* Hf1 Ni2 Pt1 [Cmcm]: DFT (r2SCAN) volume of the conventional unit cell 221.3 Å³, number of atoms in the cell 16
* CdAs2 [P43212]: DFT (LDA) volume of the conventional unit cell (24 atoms) 632.7 Å³, volume per atom 26.36 Å³
* Mg3Zn5O8 [Pm]: PET-OMAD-S+D3(BJ) (machine-learned potential) volume of the conventional unit cell (16 atoms) 185.9 Å³
* Al3 Pd1 Sc3 Sn2 [P-62m]: DFT (r2SCAN) volume of the conventional unit cell (9 atoms) 176.2 Å³
* Ba2SbAs3Bi2 [P1]: DFT (r2SCAN) volume of the conventional unit cell 267.6 Å³, number of atoms in the cell 8
* C3 Hg1 Mg2 N6 [C2/m]: hybrid DFT (HSE06) volume of the conventional unit cell (24 atoms) 285.9 Å³
* CdHg4Te5 [I-4]: vdW-DF2 volume of the conventional unit cell 814.3 Å³, number of formula units Z 2
* Ta2 Zn1 [Fmmm]: vdW-DF-cx volume of the conventional unit cell (Z = 4) 197.8 Å³, volume per atom 16.48 Å³
* Mg3 Se2 Te1 [Cmc21]: r2SCAN+rVV10 volume of the conventional unit cell 679.2 Å³, number of formula units Z 4
* Ca1 Ni4 Sn2 [I4/mcm]: DFT (r2SCAN) volume of the conventional unit cell (Z = 4) 455.3 Å³, volume per atom 16.26 Å³
* Cr1 Cu1 S2 [R3m]: r2SCAN+rVV10 volume of the conventional unit cell (hexagonal axes, 12 atoms) 193.7 Å³
* XeF2 [I4/mmm]: rVV10 volume of the conventional unit cell 123.4 Å³, number of formula units Z 2